Calculations on 2H-tungsten ditelluride with rVV10 yield a Tr(κ$_L$)/3 at 300 K of 14.00 W/mK, an in-plane (⊥ c) lattice thermal conductivity at 300 K of 19.85 W/mK and an average lattice thermal conductivity of the isotopically pure crystal at 300 K of 14.40 W/mK.
With PET-OMat-S+D3(BJ) (machine-learned potential), we obtain for trigonal CuYSSe (space group P3m1) a Tr(κ$_L$)/3 at 300 K of 3.970 W/mK, an in-plane (⊥ c) lattice thermal conductivity at 300 K of 4.449 W/mK, a lattice thermal conductivity κ$_L$ along c at 300 K of 3.013 W/mK and an average lattice thermal conductivity of the isotopically pure crystal at 300 K of 3.993 W/mK.